DFT results

Mg2WO5 (Cmcm) by GGA-PBEsol (remark: doubtful: two programs disagree under PBEsol) => lowest Γ-point phonon frequency excluding acoustic modes (imaginary reported as negative) 20.97 1/cm
FeIrPt₆ (#139) by PET-OMat-S (machine-learned potential) => lowest Γ-point phonon frequency excluding acoustic modes (imaginary reported as negative) 74.76 1/cm
La₂C₂O (#15) by SevenNet-l3i5 (machine-learned potential) => lowest Γ-point phonon frequency excluding acoustic modes (imaginary reported as negative) 77.32 1/cm
CO2 (Pa-3), at 2 GPa by rVV10 => lowest Γ-point phonon frequency excluding acoustic modes (imaginary reported as negative) 92.67 1/cm
SrRhF₆ (#148), using the CaRhF₆ cell parameters by GGA-PBEsol => lowest Γ-point phonon frequency excluding acoustic modes (imaginary reported as negative) 98.25 1/cm
KGaSSe (#12) by rVV10 => lowest Γ-point phonon frequency excluding acoustic modes (imaginary reported as negative) -55.86 1/cm
SnSiC (#164), +3% [11̄00] uniaxial strain by r²SCAN => lowest Γ-point phonon frequency excluding acoustic modes (imaginary reported as negative) 77.08 1/cm
LaNiGe (#109) by GGA-PBEsol => lowest Γ-point phonon frequency excluding acoustic modes (imaginary reported as negative) 58.31 1/cm
Ba₂CuO₃ (#71), (001) biaxial strain, ε = +1.5% by MACE-MPA-0 (machine-learned potential) => lowest Γ-point phonon frequency excluding acoustic modes (imaginary reported as negative) 81.77 1/cm
Y₃AuZn₂ (#123) by HISS => lowest Γ-point phonon frequency excluding acoustic modes (imaginary reported as negative) 66.26 1/cm
Pd₄Se (#114), +3.6% [001] uniaxial strain by r²SCAN => lowest Γ-point phonon frequency excluding acoustic modes (imaginary reported as negative) 66.03 1/cm
C₂₆H₁₀F₄S₄ (#14), pressure: 0.5 GPa by rVV10 => lowest Γ-point phonon frequency excluding acoustic modes (imaginary reported as negative) 22.71 1/cm
2H-NbS2 (P63/mmc), +3% uniaxial strain along [11-20], other dimensions held by r2SCAN+D3(BJ) => lowest Γ-point phonon frequency excluding acoustic modes (imaginary reported as negative) 32.38 1/cm
thortveitite-type In2Ge2O7 (C2/m) by GGA-PBEsol => lowest Γ-point phonon frequency excluding acoustic modes (imaginary reported as negative) -65.98 1/cm, relative permittivity ε_r (electronic contribution, averaged over directions) 3.995, long-wavelength index of refraction (isotropic average) 1.999
PtNi2Ge3 (P4/mmm) by BEEF-vdW => lowest Γ-point phonon frequency excluding acoustic modes (imaginary reported as negative) 26.36 1/cm
BaIr₂Ni (#160) by HSE => lowest Γ-point phonon frequency excluding acoustic modes (imaginary reported as negative) 45.12 1/cm